* Al4SeS3H4 in P1: r²SCAN+D3(BJ) (remark: doubtful: the cell and its end members may not have kept one structure) energy of mixing from AlSeH and AlSH in the P1 structure 3.552 meV/atom